Simulation summary

Crystal; Symmetry; Theory; Result
CaCuGa2; R-3m; r²SCAN; "cell volume (hexagonal axes, 12 atoms) 239.4 Å³; volume per atom 19.95 Å³"
Ag2Al3CuS6; C2; GGA-PBEsol; "cell volume 474.0 Å³; number of atoms in the cell 24"
Ni2Pt2W; C2/m; r²SCAN; "cell volume (Z = 2) 134.0 Å³; volume per atom 13.40 Å³"
CoNiSn2; P21/m; PET-OMat-S (machine-learned potential); "cell volume 133.8 Å³; number of formula units Z 2; volume per atom 16.72 Å³"
Mg5Pd2Sn4; Pbam; r²SCAN; "cell volume 452.8 Å³; number of formula units Z 2"
PPdZr; Pnma; r²SCAN; "cell volume 191.0 Å³; number of formula units Z 4"
body-centered cubic silver; -; LDA; "cell volume 32.22 Å³; number of atoms in the cell 2; volume per atom 16.11 Å³"
MoN5W4; Cm; GGA-PBE; "cell volume 207.1 Å³; number of atoms in the cell 20"